First-principles data

When Ni on Cu's site in BiCuO2 (P21/m) is calculated with r²SCAN+rVV10 with HSE06 band edges, the emission width at 300 K (hole capture at charge 0) is 0.38 eV.
We ran MACE-MPA-0 (machine-learned potential) on Cd₄Ge₃Sr (P4/mmm, no. 123) and found that its volume is 24.2 Å³/atom.
We ran HSE06 on Sc3Pd2Mg (P4/mmm) (on the lattice of Sc3Pd2Zn) and found that its calculated band gap is 0.00 eV.
We ran PBEsol on AsCu₂SiSr (I4mm, no. 107) (remark: without LO-TO splitting) and found that its highest zone-center phonon frequency is 329 cm-1.
We ran PBEsol on the (001) face of Rb₂SnSrTe₄ (I4̄2m, no. 121) (thickness t = 11.9 Å) and found that its surface electron affinity is 4.19 eV.
We ran r²SCAN on Ba₃NbO₁₃Sc₄Sr₂ (P4/mmm, no. 123) and found that its bulk modulus is 131 GPa.
We ran r²SCAN on Cu₂MnNa₂S₄ (C2/m, no. 12) and found that its states at the Fermi level is 0.44 per eV per atom.
We ran PBEsol on AgAsCs₂ (Cmcm, no. 63) (+4.5% biaxial strain parallel to (001)) (remark: doubtful) and found that its static dielectric constant is 14.0.
We ran r²SCAN on CuRbS₄Tb₂ (Cmcm, no. 63) (remark: 4f levels left out) and found that its energy above hull is 0.0 meV/atom and its density is 5.24 g/cm³.
When a film of Al (111) (Fm3̄m) on MoS₂ (0001) (P6₃/mmc) is calculated with r²SCAN+rVV10 (remark: this method failed a lab check: work of separation), the work of separation is 0.48 J/m².
When Au₄Ba₃In₄ (Immm, no. 71) is calculated with r²SCAN, the unscreened plasma energy of free electrons is 3.38 eV, the least unscreened plasma energy over polarisations is 3.30 eV, the lowest plasmon is 10.23 eV, the plasmonic quality −ε1/ε2 at 633 nm is 0.06, the sunlight absorbed by an opaque piece is 41 % and the daylight through a 10 nm film is 27 %.
We ran r²SCAN on ordered TiPdSn₀.₅Ge₀.₅ (Pm, no. 6) and found that its energy above hull is 47 meV/atom, its cohesive energy is 4.76 eV/atom, its density is 7.51 g/cm³ and its formation energy with spin-orbit coupling is -0.638 eV/atom.